Li4MnVAs3O12 (space group P1)
functional: PBEsol
conventional cell volume (42 atoms): 506.9 Å³

LiBeAs (space group P63/mmc)
functional: PET-OMat-S (machine-learned potential)
conventional cell volume: 94.42 Å³
number of atoms in the cell: 6
volume per atom: 15.74 Å³

MgSc2GeN4 (space group I-42m, tetragonal)
functional: PBEsol
conventional cell volume: 209.5 Å³
number of formula units Z: 2
volume per atom: 13.10 Å³

Pb3ZnSTe3 (space group R3m, rhombohedral)
functional: PBEsol
conventional cell volume (hexagonal axes): 845.0 Å³
number of atoms in the cell: 24
volume per atom: 35.21 Å³

BiSbS (space group C2/m)
functional: r2SCAN+rVV10
conventional cell volume (108 atoms): 3048 Å³

C6H8FNSe2 (space group P41)
functional: r2SCAN+D3(BJ)-ATM
conventional cell volume: 754.7 Å³
number of atoms in the cell: 72
volume per atom: 10.48 Å³

SrCaO4 (space group P2/c)
functional: SevenNet-0 (machine-learned potential)
conventional cell volume: 170.2 Å³
number of formula units Z: 2

copper indium bromide (CuInBr4) (space group I-4, tetragonal)
functional: HSE06
conventional cell volume: 421.9 Å³
number of atoms in the cell: 12